Computed values

| compound | symmetry | functional | remark | result |
|---|---|---|---|---|
| Cu2HgSnS2Te2 | C2 | DFT (PBEsol) | - | volume of the conventional unit cell 397.3 Å³; number of atoms in the cell 16 |
| Gd2O2Se | P-3m1 | SevenNet-0 (machine-learned potential) | - | volume of the conventional unit cell (Z = 1) 91.56 Å³ |
| PbSnO3 | Cmcm | SevenNet-0 (machine-learned potential) | - | unit cell volume (Z = 4) 294.9 Å³ |
| Mo2IrSi3 | P4/mmm | SCAN | - | unit cell volume 79.68 Å³; number of formula units Z 1; volume per atom 13.28 Å³ |
| RhSi2 | Fm-3m | DFT (PBEsol) | - | unit cell volume 178.9 Å³; number of atoms in the cell 12 |
| MgAg2MoSe4 | I-4 | r2SCAN meta-GGA | not the ground state | volume of the unit cell 420.6 Å³; number of formula units Z 2 |
| SbGa3Se4TeS | Cm | PET-MAD-S 1.6 (machine-learned potential) | - | unit cell volume 561.6 Å³; number of formula units Z 2 |
| Hf5Te | C2/m | GAM | - | unit cell volume 267.0 Å³; number of formula units Z 2 |
| Sc2Ti4GeO13 | Cm | r2SCAN meta-GGA | - | volume of the unit cell (80 atoms) 937.6 Å³ |
| Cd4S2TeSe | I-42m | Stillinger-Weber (force field) | - | cell volume (16 atoms) 442.7 Å³; volume per atom 27.67 Å³ |
| Cs2AgIrCl6 | Fm-3m | PET-OMat-S (machine-learned potential) | - | unit cell volume 1111 Å³; number of formula units Z 4 |
| Li3Mn2OsO6 | C2/m | r2SCAN+U | - | conventional cell volume (Z = 2) 236.6 Å³; volume per atom 9.860 Å³ |
| Ti11Au4Zn9 | Cmmm | r2SCAN meta-GGA | - | unit cell volume (Z = 2) 769.4 Å³ |
| BaPt2Cu3 | P6/mmm | DFT-LDA | - | unit cell volume (6 atoms) 101.5 Å³ |
| Ni8Ir | I4/mmm | r2SCAN meta-GGA | - | unit cell volume 198.7 Å³; number of formula units Z 2; volume per atom 11.04 Å³ |
| Cd2Sn2P3Sb | C2 | r2SCAN meta-GGA | - | cell volume V 442.0 Å³; number of atoms in the cell 16 |
| HfSnS2Se2 | Cm | rVV10 | - | conventional cell volume 303.8 Å³; number of atoms in the cell 12 |
| zinc-blende CdSe | F-43m | DFT (PBEsol) | - | unit-cell volume (Z = 4) 225.8 Å³ |
| RbGeO | I4/mmm | DFT (PBEsol) | - | unit-cell volume 308.0 Å³; number of formula units Z 4 |
| Ta2Hf2MoP5 | P-6m2 | r2SCAN meta-GGA | - | cell volume V 164.1 Å³; number of formula units Z 1 |
| Na2InNpCl6 | R3 | r2SCAN+rVV10 | - | cell volume V (hexagonal axes) 846.3 Å³; number of formula units Z 3 |
| CaAlSiN3 | Cc | optB88-vdW | - | cell volume V 283.7 Å³; number of formula units Z 4; volume per atom 11.82 Å³ |
| zinc-blende HgS | - | DFT-LDA | - | unit cell volume 197.9 Å³; number of atoms in the cell 8; volume per atom 24.74 Å³ |
| TiV3C2 | P3m1 | SevenNet-0 (machine-learned potential) | - | volume of the conventional unit cell (6 atoms) 69.88 Å³ |
| C16H14Cl2O3 | P2_1 | r2SCAN+rVV10 | - | volume of the conventional unit cell (Z = 2) 670.6 Å³; volume per atom 9.580 Å³ |
| TiWP2 | P-3m1 | MACE-MPA-0 (machine-learned potential) | - | unit cell volume 57.73 Å³; number of atoms in the cell 4 |
| BiNi2GaO6 | R3 | r2SCAN meta-GGA | - | unit cell volume (hexagonal axes, Z = 3) 317.9 Å³ |
| PbSnSe2 | R-3m | DFT (PBEsol) | - | cell volume V (hexagonal axes) 328.3 Å³; number of atoms in the cell 12 |
| Mg4MnSe4Te | I-4 | DFT (PBEsol) | - | volume of the unit cell 539.3 Å³; number of formula units Z 2 |
| Ba2Ga3Si | P-6m2 | r2SCAN+SOC | - | cell volume (6 atoms) 167.0 Å³ |
| NiAg3In8 | P422 | r2SCAN meta-GGA | - | unit cell volume (12 atoms) 256.4 Å³ |
| ilmenite-type ZnTiO3 | R-3 | rigid-ion Morse (force field) | - | cell volume (hexagonal axes, Z = 6) 310.7 Å³ |